| compound | symmetry | theory | result |
|---|---|---|---|
| C$_{11}$H$_{11}$ClN$_{4}$O$_{2}$ | No. 9 | r²SCAN+rVV10 | electrons per atom (filled shells, N 2p) 3.6; band centre from the valence band top (filled shells, N 2p) -5.28 eV; electrons per atom (filled shells, Cl 3p) 5.1; band centre from the valence band top (filled shells, Cl 3p) -3.49 eV |
| SrNi$_{2}$Rh | No. 160 | r2SCAN | electrons per atom (filled shells, Ni 3d) 8.8; band centre from the Fermi level (filled shells, Ni 3d) -1.95 eV; electrons per atom (filled shells, Rh 4d) 8.6; band centre from the Fermi level (filled shells, Rh 4d) -2.73 eV |
| InHf$_{4}$N$_{2}$S | No. 187 | r2SCAN | electrons per atom (filled shells, In 5s) 1.1; band centre from the Fermi level (filled shells, In 5s) -6.12 eV; electrons per atom (filled shells, In 5p) 2.2; band centre from the Fermi level (filled shells, In 5p) -3.23 eV; electrons per atom (filled shells, Hf 5d) 2.7; band centre from the Fermi level (filled shells, Hf 5d) -3.69 eV |
| Pd$_{5}$AuBi | No. 123 | r2SCAN | electrons per atom (filled shells, Bi 6p) 3.0; band centre from the Fermi level (filled shells, Bi 6p) -3.85 eV |